Calculated properties

## C<sub>6</sub>H<sub>4</sub>O<sub>2</sub>NCl (nitrochlorobenzene) (P-1, No. 2)
r2SCAN+rVV10 results
m*<sub>DOS</sub> (electrons): 4.1 m_e
conduction-band effective DOS at 300 K: 2.1e+20 per cm³
E<sub>CB2</sub> − E<sub>CB1</sub>: 0.28 eV
m<sub>h</sub>: 10 m_e
density-of-states mass m<sub>d</sub>* for holes: 11 m_e
N<sub>V</sub> (300 K): 9.1e+20 per cm³

## Lu on Ge(111)
r2SCAN with HSE06 band edges results
n-type barrier height: 0.25 eV
p-type barrier height: 0.40 eV

## Al2SSe2 (I41md), neutral S vacancy, 30-atom cell, from the pure elements
PBEsol results
E<sub>form</sub>: 3.19 eV

## ScSi (010) [Cmcm] on Cu<sub>3</sub>Au (110) [Pm-3m]
r2SCAN+rVV10 results
work of separation: 3.02 J/m²
shortest interfacial contact distance: 2.31 Å
contact potential difference: -1.81 eV

## Au<sub>2</sub>InBi (R-3m, No. 166)
r²SCAN results
width of the hyperbolic region: 0.00 eV
absorptive part ε<sub>2</sub> of the interband dielectric function averaged from 800 to 2500 nm: 43

## Be<sub>4</sub>Si<sub>3</sub>C<sub>5</sub> (I-4m2, No. 119)
HSE06 with spin-orbit coupling results
calculated E<sub>g</sub>: 1.69 eV

## α-titanium (P6<sub>3</sub>/mmc, No. 194), neutral single vacancy, at the Ti-rich extreme
r²SCAN results
defect formation energy (no ionic relaxation): 2.40 eV

## TaW<sub>3</sub> (Fm-3m, No. 225)
r²SCAN results
bulk modulus K: 292 GPa

## Sr<sub>2</sub>Mg<sub>17</sub> (P6<sub>3</sub>/mmc, No. 194), at T = 300 K
r²SCAN results
heat-carrier mean free path (median): 27 nm
median heat-carrier speed: 3.1 km s⁻¹
median heat-carrier lifetime: 7.8 ps

## Y<sub>3</sub>Rh<sub>9</sub>Sn<sub>3</sub>B<sub>2</sub> (P-62m, No. 189), Mössbauer hyperfine parameters of 119Sn
r²SCAN results
δ(Sn) relative to CaSnO<sub>3</sub> or SnO<sub>2</sub>: 1.37 mm/s
Sn quadrupole splitting: -0.73 mm/s
V<sub>zz</sub> at the Sn nucleus: 8.43 ×10²¹ V/m²
quadrupole asymmetry parameter for tin: 0.49

## MgY<sub>2</sub>SnO<sub>6</sub> (R-3, No. 148)
r²SCAN results
formation energy: -3.04 eV atom⁻¹

## CsO<sub>3</sub> (cesium ozonide) (P2<sub>1</sub>/c, No. 14)
r²SCAN results
splitting between the top valence band and the next same-spin band: 0.00 eV